{"formula": "VZrCaSrO6", "sg": "F-43m, No. 216", "xc": "PBEsol", "total magnetic moment per atom [μB/atom]": 0.1}
{"formula": "Ag14BiIn7Ga6O28", "sg": "P-3", "xc": "r²SCANh", "total magnetic moment per atom [μB/atom]": 0.0}
{"formula": "Sn15PtTe16", "sg": "Im-3m, No. 229", "xc": "r²SCAN+rVV10", "total magnetic moment per atom [μB/atom]": 0.0}
{"formula": "Cu4Te5Se", "sg": "Pmmn, No. 59", "xc": "r2SCAN", "total magnetic moment per atom [μB/atom]": 0.0}
{"formula": "Tc3TiO12", "sg": "R3, No. 146", "xc": "r2SCAN", "total magnetic moment per atom [μB/atom]": 0.0}
{"formula": "AlPtSrBa", "sg": "R3m, No. 160", "xc": "r²SCAN+rVV10", "total magnetic moment per atom [μB/atom]": 0.2}
{"formula": "Na2Mg2Fe2S3O24Se3", "sg": "R3, No. 146", "xc": "r²SCAN+U", "total magnetic moment per atom [μB/atom]": 0.0}
{"formula": "Ni9Pd2Co", "sg": "I4/mmm, No. 139", "case": "I4/mmm order with 56% unlike pairs", "xc": "PBEsol", "total magnetic moment per atom [μB/atom]": 0.7}
{"formula": "Ru2OBr8", "sg": "C2/m", "xc": "r²SCAN+rVV10", "total magnetic moment per atom [μB/atom]": 0.0}
{"formula": "VMo3N4", "sg": "P63mc", "xc": "r2SCAN", "total magnetic moment per atom [μB/atom]": 0.0}
{"formula": "Ni2Sc", "sg": "Fd-3m, No. 227", "xc": "r²SCAN+D3", "total magnetic moment per atom [μB/atom]": 0.0}
{"formula": "CrTiAg2S4", "sg": "P2/m, No. 10", "xc": "r2SCAN", "remark": "doubtful", "total magnetic moment per atom [μB/atom]": 0.3}